Calculated properties

compound & space group & system & theory & coherence fraction κ$_{C}$/κ$_{L}$ at 300 K (MLIP, BTE) [%] & 4-phonon scattering normalised by total scattering for heat-transporting modes at 300 K (phonon Boltzmann equation, MLFF) [%] & MFP below which phonons contribute 50% of κ$_{lat}$ at 300 K (ML potential, BTE) [nm] & 300 K lattice thermal conductivity (LTC) along a from the Peierls–Boltzmann equation using a machine-learned potential [W/(m K)] & b-axis lattice thermal conductivity at 300 K (machine-learned interatomic potential, phonon BTE) [W/(m K)] & lattice thermal conductivity κ$_{L}$ in the c direction at 300 K from the phonon BTE with a machine learning interatomic potential [W/(m K)] \\
\hline
Be2GeO4 & Pnma & temperature: 300 & Boltzmann equation in PET-MAD, on a structure that the potential relaxed and DFT didn't & 0.69 & 2.5 & 161.4 & 38.36 & 43.97 & 56.90 \\
Rb2BaSnTe4 & P21212 & temperature: 300 & Boltzmann equation in PET-MAD, on a structure that the potential relaxed and DFT didn't & 27.53 & 12.1 & 8.5 & 0.54 & 0.46 & 0.25 \\